DFT results

Compound	Space group	Functional	Calculated E_gap with SO coupling [eV]
Ga2Al2Sn	I4/mmm, #139	r²SCAN	0.00
SrSb2	Pnma	HSE	0.00
Ba3Au4Ge2	C2/m, #12	r²SCAN	0.00
La2Mg4IrPt	Amm2, #38	r²SCAN	0.00